When Sr2YBiO6 (space group C2/m) is calculated with r2SCAN meta-GGA, the average QTAIM atomic volume of Sr is 17.3 Å3, the average QTAIM atomic volume of Y is 12.0 Å3, the average QTAIM atomic volume of Bi is 12.2 Å3 and the average QTAIM atomic volume of O is 15.1 Å3.

When AlZr4S8 (space group F-43m) is calculated with HSE06 hybrid DFT, the calculated E_gap is 0.0 eV.

When iron phosphate (space group Pc) is calculated with r2SCAN+U, the distance to the convex hull is 34 meV/atom and the theoretical density is 2.66 g/cm^3. In the lab, FePO4 (phase not stated) shows a density of 3.04 g/cm³.

We ran r2SCAN+rVV10 on AgPtTe4 (space group C2/m) and found that its electric field gradient Vzz at Ag is -4.56 ×10²¹ V/m² and its electric field gradient asymmetry η at the silver nucleus is 0.07.

We ran r2SCAN+U on Y3VO6 (space group R-3) and found that its maximum phonon frequency is 653 1/cm, its maximum ωLO(Γ) is 637 1/cm, its first moment of the normalized phonon density of states is 329 1/cm, its θD (from mean phonon frequency) is 631 K, its maximum phonon gap is 12 1/cm and its zero-point energy correction is 61.2 meV/atom.

When the neutral scandium vacancy in ScHf2Pt2 (space group P4/mbm) (30-atom cell, from the pure elements) is calculated with DFT-LDA (remark: doubtful: it includes the strain energy of another functional's geometry), the defect formation enthalpy ΔHf is 2.7 eV.

When SrHg2 (space group P6/mmm) is calculated with r2SCAN meta-GGA, the ωp is 4.57 eV, the root mean square (RMS) electron velocity on the Fermi surface is 6.53 ×10⁵ m/s, the product of electrical resistivity ρ and carrier mean free path λ is 17.0 ×10⁻¹⁶ Ω m², the minimum plasma frequency is 4.42 eV, the plasma frequency along the direction where it is highest is 4.85 eV and the ρ0λ along the best axis is 17.0 ×10⁻¹⁶ Ω m².

We ran r2SCAN+rVV10 on C14H22O8P2S2 (space group P-1) and found that its calculated direct band gap is 3.28 eV.

When In4GaP3As2 (space group R3m) is calculated with r2SCAN meta-GGA, the V/N is 26 Å³/atom.

When Sr2Zr3O8 (space group C2/m) is calculated with r2SCAN+D3(BJ)-ATM, the hole effective mass mh* harmonically averaged over directions is 2.230 m0.

When Ni2TiSi (space group Fm-3m) is calculated with r2SCAN meta-GGA, the incompressibility is 208 GPa.

When thortveitite-type manganese pyroarsenate is calculated with r2SCAN+U, the hole mass along the b-axis is 3.0 m0, the hole effective mass at 30° from the a* axis is 6.0 m0 and the m* of holes at 30° from the c-axis is 13 m0.

We ran r2SCAN+rVV10 on C8H8Cl2O4S (space group P-1) and found that its elastic constant C45 is 1.5 GPa, its elastic constant C46 is -0.9 GPa and its elastic constant C56 is -0.5 GPa.

We ran r2SCAN+rVV10 with HSE06 band edges on Imm2 Cu2SnTe3(010) on F-43m AlAs(100) (remark: this method failed a lab check: a barrier's change between two metals on one substrate) and found that its Schottky barrier Φn is 1.10 eV and its Schottky barrier Φp is 0.882 eV.

When KCaMoReO8 (space group P2/c) is calculated with an optimally tuned hybrid with spin-orbit coupling, the calculated E_gap is 5.4 eV.

We ran r2SCAN+rVV10 on PbPdCl4 (space group I-4m2) and found that its number of 6s electrons per lead atom in filled states is 2.0, its occupied Pb 6s band center relative to the valence band maximum is -6.56 eV, its number of 6p electrons per lead atom in filled states is 1.2, its number of 4d electrons per palladium atom in filled states is 8.8, its occupied Pd 4d band center relative to the valence band maximum is -1.72 eV and its number of 3p electrons per chlorine atom in filled states is 5.4.

When Ta3Nb3Ru2 (space group Immm) is calculated with r2SCAN meta-GGA, the 5d-projected local density of states at the Fermi level per eV per tantalum atom is 0.35, the 4d-projected local density of states at the Fermi level per eV per niobium atom is 0.37 and the 4d-projected local density of states at the Fermi level per eV per ruthenium atom is 0.35.

When Zr3O3N2 (space group Cmcm) is calculated with r2SCAN meta-GGA, the VB1–VB2 splitting is 0.02 eV.

We ran r2SCAN meta-GGA on BiNb3O9 (space group P2_1/m) and found that its VB1–VB2 splitting is 0.16 eV.

When Sc5TiIr6 (space group Immm) is calculated with r2SCAN meta-GGA, the absorption cross section per particle volume (C_abs/V) for a small sphere immersed in water, 400 to 700 nm is 17 μm²/μm³ and the absorption cross section per particle volume (C_abs/V) for a small sphere immersed in water, 700 to 1350 nm is 5.1 μm²/μm³.

We ran r2SCAN meta-GGA on iron(III) tantalate (space group Pbcn) and found that its mean local plus induced spin moment per Fe atom is 4.85 μB.

When SnGeO3 (space group P21/c) is calculated with r2SCAN+rVV10, the heat of formation is -1.6 eV/atom.

When Be2ZnCdTe4 (space group Pm) is calculated with DFT (PBEsol), the GH is 26.72 GPa, the Hill-averaged Young's modulus is 68.35 GPa, the ν (Hill average) is 0.279, the longitudinal wave velocity of the polycrystalline aggregate is 3.940 km/s and the transverse acoustic velocity vT in polycrystalline form is 2.182 km/s.

When SrNi2Si2N (space group I4/mmm) is calculated with r2SCAN meta-GGA, the electric field gradient Vzz at Sr is 1.48 ×10²¹ V/m², the electric field gradient asymmetry η at the strontium nucleus is 0.00, the modulus of the strontium nuclear quadrupole coupling e²Qq/h is 10.9 MHz, the frequency of the uppermost Sr NQR line is 1.82 MHz, the electric field gradient Vzz at Ni is -2.90 ×10²¹ V/m² and the electric field gradient asymmetry η at the nickel nucleus is 0.00.

We ran r2SCAN meta-GGA on PdAu2Zn (space group I4/mmm) and found that its average QTAIM atomic volume of Pd is 15.7 Å3, its average QTAIM atomic volume of Au is 18.3 Å3 and its average QTAIM atomic volume of Zn is 11.4 Å3.

We ran HSE06 hybrid DFT on C8H10Cl2MnN4O2 (space group C2/c) and found that its calculated direct band gap is 2.84 eV.

When a PdGe2(100) slab (space group Fm-3m) (outermost layer Pd, subsurface 2 Ge) is calculated with r2SCAN meta-GGA, the electron work function is 4.2 eV.

We ran HSE12s on SrMgZnSi2 (space group I-4m2) and found that its lowest zone-center optical phonon frequency (negative if imaginary) is 93.71 1/cm.

When cubic LaPb3(100) on top of rhombohedral Al2O3(01-12) is calculated with r2SCAN+rVV10, the shortest distance across the interface is 2.59 Å and the interfacial dipole shift is 0.17 eV.

We ran r2SCAN meta-GGA on ScZr3F15 (space group R-3c) (at 600 K) and found that its lattice thermal conductivity is 2.1 W m-1 K-1, its isotope-pure lattice thermal conductivity (LTC) is 2.1 W m-1 K-1, its lattice thermal conductivity at a crystallite size of 100 nm is 2.0 W m-1 K-1, its lattice thermal diffusivity (D_lat) is 0.65 mm²/s, its constant-volume volumetric heat capacity ρc_v is 3.20 MJ/(m³ K) and its heat-capacity-weighted anharmonic phonon linewidth as a percentage of frequency is 7.2.

We ran r2SCAN+rVV10 on Sr4SnBiO (space group Cmcm) and found that its heat of formation is -1.5 eV/atom.

We ran HSE06 hybrid DFT on a zirconia(110) slab (space group Pca2_1) (3.6 Å film) and found that its average nearest-neighbor distance ⟨dNN⟩ is 1.963 Å, its extent of the slab's atomic coordinates along the surface normal is 1.859 Å and its shortest interatomic distance is 1.963 Å.